Calculations on GdRuO4 [P-1] (at 600 K) with r2SCAN yield a κL,a of 2.3 W/mK, a κL along b of 2.7 W/mK and a lattice thermal conductivity along [001] of 1.4 W/mK.

Calculations on Al5C3N [P63/mmc] (at 300 K) with r2SCAN yield a κL,a of 17 W/mK, a κL along b of 17 W/mK and a lattice thermal conductivity along [001] of 16 W/mK.

Calculations on yttrium vanadium oxide (Y3VO6) [Cmc2_1, no. 36] (at 300 K) with r2SCAN+U yield a κL,a of 4.5 W/mK, a κL along b of 4.2 W/mK and a lattice thermal conductivity along [001] of 5.2 W/mK.

Calculations on PtP2O6 [Pmna, no. 53] (at 600 K) with r2SCAN yield a lattice thermal conductivity of 7.9 W/mK, a monoisotopic lattice thermal conductivity of 7.9 W/mK, a lattice thermal conductivity including grain-boundary scattering (100 nm grains) of 5.6 W/mK, a thermal diffusivity due to phonons of 3.1 mm²/s, an isochoric heat capacity Cv of 2.57 MJ/(m³ K) and an anharmonic phonon line width in % of frequency (heat-capacity-weighted average) of 2.2.

Calculations on barium nickel carbide (BaNiC2) [Amm2, no. 38] (at 300 K) with r2SCAN yield a κL,a of 9.2 W/mK, a κL along b of 13 W/mK and a lattice thermal conductivity along [001] of 13 W/mK.

With r2SCAN, we obtain for Cu2HgSnSe2S2 [Fmm2] (at 300 K) a lattice thermal conductivity of 1.6 W/mK, a monoisotopic lattice thermal conductivity of 1.6 W/mK, a lattice thermal conductivity including grain-boundary scattering (100 nm grains) of 0.98 W/mK, a thermal diffusivity due to phonons of 0.91 mm²/s, an isochoric heat capacity Cv of 1.70 MJ/(m³ K) and an anharmonic phonon line width in % of frequency (heat-capacity-weighted average) of 4.5.

With r2SCAN, we obtain for δ′-SrSiO3 [P21/c] (at 300 K) a lattice thermal conductivity of 2.2 W/mK, a monoisotopic lattice thermal conductivity of 2.2 W/mK, a lattice thermal conductivity including grain-boundary scattering (100 nm grains) of 1.8 W/mK, a thermal diffusivity due to phonons of 1.0 mm²/s, an isochoric heat capacity Cv of 2.13 MJ/(m³ K) and an anharmonic phonon line width in % of frequency (heat-capacity-weighted average) of 2.3.

Calculations on Zn2Sn2SbAs3 [C2] (at 300 K) with r2SCAN+rVV10 yield a κL,a of 13 W/mK, a κL along b of 12 W/mK and a lattice thermal conductivity along [001] of 13 W/mK.

With r2SCAN, we obtain for Sm2OSeF2 [P6_3/m, no. 176] (at 600 K) a lattice thermal conductivity of 1.9 W/mK, a monoisotopic lattice thermal conductivity of 1.9 W/mK, a lattice thermal conductivity including grain-boundary scattering (100 nm grains) of 1.6 W/mK, a thermal diffusivity due to phonons of 0.80 mm²/s, an isochoric heat capacity Cv of 2.35 MJ/(m³ K) and an anharmonic phonon line width in % of frequency (heat-capacity-weighted average) of 3.8.

Calculations on strontium tin oxide (Sr2Sn3O8) [P6_3mc, no. 186] (at 600 K) with r2SCAN yield a lattice thermal conductivity of 2.6 W/mK, a monoisotopic lattice thermal conductivity of 2.6 W/mK, a lattice thermal conductivity including grain-boundary scattering (100 nm grains) of 2.1 W/mK, a thermal diffusivity due to phonons of 1.0 mm²/s, an isochoric heat capacity Cv of 2.50 MJ/(m³ K) and an anharmonic phonon line width in % of frequency (heat-capacity-weighted average) of 3.6.

With r2SCAN+U, we obtain for strontium manganese tin oxide (Sr2Mn2SnO8) [C2/m, no. 12] (at 300 K) a κL,a of 9.4 W/mK, a κL along b of 9.7 W/mK and a lattice thermal conductivity along [001] of 14 W/mK.

Calculations on lanthanum nickel manganese oxide (La2NiMnO6) [P2_1/c, no. 14] (at 600 K) with r2SCAN+U yield a lattice thermal conductivity of 2.2 W/mK, a monoisotopic lattice thermal conductivity of 2.2 W/mK, a lattice thermal conductivity including grain-boundary scattering (100 nm grains) of 1.9 W/mK, a thermal diffusivity due to phonons of 0.66 mm²/s, an isochoric heat capacity Cv of 3.33 MJ/(m³ K) and an anharmonic phonon line width in % of frequency (heat-capacity-weighted average) of 5.3.

Calculations on Y3(BO3)S3 [P-1] (at 600 K) with r2SCAN yield a lattice thermal conductivity of 1.7 W/mK, a monoisotopic lattice thermal conductivity of 1.7 W/mK, a lattice thermal conductivity including grain-boundary scattering (100 nm grains) of 1.5 W/mK, a thermal diffusivity due to phonons of 0.75 mm²/s, an isochoric heat capacity Cv of 2.32 MJ/(m³ K) and an anharmonic phonon line width in % of frequency (heat-capacity-weighted average) of 4.6.

With r2SCAN, we obtain for Hf2ON2 [I4/mmm] (at 300 K) a lattice thermal conductivity of 27 W/mK, a monoisotopic lattice thermal conductivity of 27 W/mK, a lattice thermal conductivity including grain-boundary scattering (100 nm grains) of 13 W/mK, a thermal diffusivity due to phonons of 15 mm²/s, an isochoric heat capacity Cv of 1.80 MJ/(m³ K) and an anharmonic phonon line width in % of frequency (heat-capacity-weighted average) of 1.2.

With r2SCAN, we obtain for silver zinc gallium oxide (AgZn2GaO4) [I-42m, no. 121] (at 300 K) a lattice thermal conductivity of 3.7 W/mK, a monoisotopic lattice thermal conductivity of 3.8 W/mK, a lattice thermal conductivity including grain-boundary scattering (100 nm grains) of 3.1 W/mK, a thermal diffusivity due to phonons of 1.4 mm²/s, an isochoric heat capacity Cv of 2.66 MJ/(m³ K) and an anharmonic phonon line width in % of frequency (heat-capacity-weighted average) of 2.6.

Calculations on In3AsSe3 [Pmn2_1, no. 31] (at 300 K) with r2SCAN+rVV10 yield a κL,a of 4.3 W/mK, a κL along b of 1.2 W/mK and a lattice thermal conductivity along [001] of 1.7 W/mK.

Calculations on LaYO2(O2) [Cm] (at 600 K) with r2SCAN yield a κL,a of 4.4 W/mK, a κL along b of 4.4 W/mK and a lattice thermal conductivity along [001] of 3.4 W/mK.

With r2SCAN+rVV10, we obtain for silver magnesium aluminum telluride (AgMg2AlTe4) [I-42m, no. 121] (at 300 K) a lattice thermal conductivity of 2.8 W/mK, a monoisotopic lattice thermal conductivity of 2.8 W/mK, a lattice thermal conductivity including grain-boundary scattering (100 nm grains) of 1.5 W/mK, a thermal diffusivity due to phonons of 2.3 mm²/s, an isochoric heat capacity Cv of 1.23 MJ/(m³ K) and an anharmonic phonon line width in % of frequency (heat-capacity-weighted average) of 1.5.

With r2SCAN, we obtain for chromium tin selenide (Cr4SnSe8) [R-3m, no. 166] (at 300 K) (remark: metallic, and in good metals electrons carry most of the heat; the lattice part leaves out scattering by electrons, so may be too high) a κL,a of 2.9 W/mK, a κL along b of 2.9 W/mK and a lattice thermal conductivity along [001] of 0.92 W/mK.

Calculations on Rb2Ba6Sb5HO [I4/mcm, no. 140] (at 300 K) with r2SCAN+rVV10 yield a κL,a of 1.0 W/mK, a κL along b of 1.0 W/mK and a lattice thermal conductivity along [001] of 0.69 W/mK.

Calculations on Cr2Te2BrCl [Pmm2, no. 25] (at 600 K) with r2SCAN+rVV10 (remark: metallic, and in good metals electrons carry most of the heat; the lattice part leaves out scattering by electrons, so may be too high) yield a lattice thermal conductivity of 3.2 W/mK, a monoisotopic lattice thermal conductivity of 3.2 W/mK, a lattice thermal conductivity including grain-boundary scattering (100 nm grains) of 2.4 W/mK, a thermal diffusivity due to phonons of 2.0 mm²/s, an isochoric heat capacity Cv of 1.61 MJ/(m³ K) and an anharmonic phonon line width in % of frequency (heat-capacity-weighted average) of 3.1.

With r2SCAN, we obtain for aragonite-type PrBO3 (at 300 K) a lattice thermal conductivity of 4.2 W/mK, a monoisotopic lattice thermal conductivity of 4.6 W/mK, a lattice thermal conductivity including grain-boundary scattering (100 nm grains) of 3.2 W/mK, a thermal diffusivity due to phonons of 1.8 mm²/s, an isochoric heat capacity Cv of 2.29 MJ/(m³ K) and an anharmonic phonon line width in % of frequency (heat-capacity-weighted average) of 2.5.

With r2SCAN+rVV10, we obtain for PdSe2O5 [C2/c] (at 600 K) a lattice thermal conductivity of 1.9 W/mK, a monoisotopic lattice thermal conductivity of 1.9 W/mK, a lattice thermal conductivity including grain-boundary scattering (100 nm grains) of 1.7 W/mK, a thermal diffusivity due to phonons of 0.72 mm²/s, an isochoric heat capacity Cv of 2.66 MJ/(m³ K) and an anharmonic phonon line width in % of frequency (heat-capacity-weighted average) of 4.3.

With r2SCAN, we obtain for YbBO3 [R-3c, no. 167] (at 300 K) a κL,a of 5.1 W/mK, a κL along b of 5.1 W/mK and a lattice thermal conductivity along [001] of 7.3 W/mK.

Calculations on barium yttrium selenide (Ba2YSe3) [C2/m, no. 12] (at 600 K) with r2SCAN+rVV10 (remark: metallic, and in good metals electrons carry most of the heat; the lattice part leaves out scattering by electrons, so may be too high) yield a lattice thermal conductivity of 2.7 W/mK, a monoisotopic lattice thermal conductivity of 2.7 W/mK, a lattice thermal conductivity including grain-boundary scattering (100 nm grains) of 2.1 W/mK, a thermal diffusivity due to phonons of 2.1 mm²/s, an isochoric heat capacity Cv of 1.33 MJ/(m³ K) and an anharmonic phonon line width in % of frequency (heat-capacity-weighted average) of 2.4.

Calculations on GeSi2S6 [C2/c, no. 15] (at 600 K) with r2SCAN yield a κL,a of 1.7 W/mK, a κL along b of 1.5 W/mK and a lattice thermal conductivity along [001] of 1.3 W/mK.

Calculations on Ba2Mn(BO3)2 [R-3m, no. 166] (at 300 K) with r2SCAN+U yield a κL,a of 1.7 W/mK, a κL along b of 1.7 W/mK and a lattice thermal conductivity along [001] of 1.0 W/mK.

With r2SCAN, we obtain for magnesium beryllium oxide (MgBeO2) [Pna2_1, no. 33] (at 600 K) a lattice thermal conductivity of 11 W/mK, a monoisotopic lattice thermal conductivity of 11 W/mK, a lattice thermal conductivity including grain-boundary scattering (100 nm grains) of 8.1 W/mK, a thermal diffusivity due to phonons of 2.6 mm²/s, an isochoric heat capacity Cv of 4.01 MJ/(m³ K) and an anharmonic phonon line width in % of frequency (heat-capacity-weighted average) of 2.0.

Calculations on double perovskite Sr2YRuO6 (at 300 K) with r2SCAN yield a lattice thermal conductivity of 3.1 W/mK, a monoisotopic lattice thermal conductivity of 3.1 W/mK, a lattice thermal conductivity including grain-boundary scattering (100 nm grains) of 2.4 W/mK, a thermal diffusivity due to phonons of 1.3 mm²/s, an isochoric heat capacity Cv of 2.46 MJ/(m³ K) and an anharmonic phonon line width in % of frequency (heat-capacity-weighted average) of 2.7.

With r2SCAN, we obtain for Ba2CaC6O6N6 [R-3, no. 148] (at 600 K) a lattice thermal conductivity of 1.4 W/mK, a monoisotopic lattice thermal conductivity of 1.5 W/mK, a lattice thermal conductivity including grain-boundary scattering (100 nm grains) of 1.3 W/mK, a thermal diffusivity due to phonons of 0.55 mm²/s, an isochoric heat capacity Cv of 2.63 MJ/(m³ K) and an anharmonic phonon line width in % of frequency (heat-capacity-weighted average) of 5.0.

Calculations on MgTa2O6 [P42/mnm] (at 600 K) with r2SCAN yield a lattice thermal conductivity of 3.3 W/mK, a monoisotopic lattice thermal conductivity of 3.3 W/mK, a lattice thermal conductivity including grain-boundary scattering (100 nm grains) of 2.7 W/mK, a thermal diffusivity due to phonons of 0.98 mm²/s, an isochoric heat capacity Cv of 3.34 MJ/(m³ K) and an anharmonic phonon line width in % of frequency (heat-capacity-weighted average) of 7.8.

With r2SCAN+rVV10, we obtain for CrSbSe4 [C2/m, no. 12] (at 600 K) (remark: metallic, and in good metals electrons carry most of the heat; the lattice part leaves out scattering by electrons, so may be too high) a κL,a of 1.1 W/mK, a κL along b of 8.2 W/mK and a lattice thermal conductivity along [001] of 7.2 W/mK.